Calculated properties

According to DFT (PBEsol), neutral Ge on the Si site (site 2 of 4) in Ge₅Si₇ (P4̄m2) (48-atom supercell) has a computed widest gap near the Fermi level of 0.309 eV and a computed gap between filled and empty levels of 0.309 eV.
At the HSE06 hybrid DFT level, Pb2SSe (I41/amd) shows a lowest optical phonon at the zone centre (negative if imaginary) of -33.79 cm⁻¹.
At the Meep, on r2SCAN+rVV10 level, MgRhBi (Pnma) shows a contrast of the mask's dense lines of 93.8 % and a mask's difference in best focus between two pitches of 7.9 nm.
At the DFT-LDA level, a neutral Sc vacancy (site 1 of 4) in Sc4In2AlN7 (Cm) (42-atom cell) (remark: doubtful) shows a net spin moment of the cell of 0.992 μB.
According to DFT (PBEsol), CuAl₃As₂Te₂ (P4̄m2) (remark: doubtful) has a static dielectric constant of 11.8.
At the r2SCAN+U level, the (110) surface of Pb2MgTeO6 (C2/m) shows a surface energy of 0.90 J/m².
At the HSE06 hybrid DFT level, the (100) surface of β-WB (Cmcm) (7.9 Å film) (remark: doubtful: it includes the strain energy of another functional's geometry) shows a surface energy of 4.04 J/m².
At the r2SCAN with HSE06 band edges level, Mo on In's site in LiInMo3O8 (P3m1) (remark: further charges may be stable) shows a zero phonon line (electron capture at charge +1) of 1.57 eV, a relaxation energy (electron capture at charge +1) of 0.30 eV, a mean phonon energy (electron capture at charge +1) of 68 meV, a lower bound on the Huang Rhys factor (electron capture at charge +1) of 4.4, a classical barrier to nonradiative capture (electron capture at charge +1) of 1.35 eV and an emission peak if radiative (electron capture at charge +1) of 1.27 eV.
At the r2SCAN+rVV10 level, amorphous Hf₀.₈Al₀.₁₁Zr₀.₀₉O₁.₄₃₉N₀.₃₃₇ (remark: a learned potential made the glass) shows a harmonic heat capacity (100 K) of 0.117 J/(g K), a harmonic heat capacity (150 K) of 0.175 J/(g K), a harmonic heat capacity (200 K) of 0.222 J/(g K), a harmonic heat capacity (250 K) of 0.258 J/(g K), a harmonic heat capacity (300 K) of 0.285 J/(g K) and a harmonic heat capacity (400 K) of 0.319 J/(g K).
According to PET-OMAD-S (machine-learned potential), TiTaAl₂ (Cmmm) (remark: without LO-TO splitting) has a highest zone-center phonon frequency of 332 cm⁻¹.
According to RPA@r2SCAN, VPdPt (Pmmn) has an energy relative to the Pmmm order of 0.989 meV/atom.
According to PET-OMAD-S (machine-learned potential), SrAgAl₆ (P4/mmm) has a formation energy of -0.14 eV per atom.